{"formula": "K2MgC2O6", "sg": "R-3m", "xc": "DFT-r2SCAN", "unit cell volume (hexagonal axes) [Å³]": 394.3, "number of atoms in the cell": 33}
{"formula": "K2SnO2", "sg": "No. 19", "xc": "DFT-r2SCAN", "unit cell volume (Z = 4) [Å³]": 435.0, "volume per atom [Å³]": 21.75}
{"formula": "Zr5WZn2", "sg": "No. 139", "xc": "CHGNet 0.3.0 (machine-learned potential)", "unit cell volume (16 atoms) [Å³]": 320.5}
{"formula": "HgZnSeTe", "sg": "No. 160", "xc": "DFT-PBEsol", "unit cell volume (hexagonal axes) [Å³]": 339.1, "number of formula units Z": 3}
{"formula": "In2SbSe", "sg": "No. 123", "xc": "DFT-r2SCAN", "unit cell volume [Å³]": 106.0, "number of atoms in the cell": 4}
{"formula": "Sn4SSe2Te", "sg": "P4mm", "xc": "DFT-r2SCAN", "unit cell volume (8 atoms) [Å³]": 228.3}
{"formula": "Hf3CoNi2Si3", "sg": "P3m1", "xc": "DFT-r2SCAN", "unit cell volume (Z = 1) [Å³]": 145.1}
{"formula": "GdYPt4Sn2", "sg": "P-6m2", "xc": "DFT-r2SCAN", "unit cell volume [Å³]": 162.6, "number of atoms in the cell": 8}
{"formula": "Cu3Ru2Ta2O12", "sg": "No. 201", "xc": "r2SCAN+U", "unit cell volume (38 atoms) [Å³]": 413.1}
{"formula": "LuCuO2", "sg": "No. 194", "xc": "DFT-r2SCAN", "unit cell volume (Z = 2) [Å³]": 115.8, "volume per atom [Å³]": 14.47}
{"formula": "TaNbN", "sg": "No. 129", "xc": "PET-MAD-S 1.6 (machine-learned potential)", "unit cell volume [Å³]": 78.21, "number of atoms in the cell": 6, "volume per atom [Å³]": 13.03}
{"formula": "ZrC2", "sg": "No. 191", "xc": "DFT-r2SCAN", "unit cell volume (3 atoms) [Å³]": 29.48}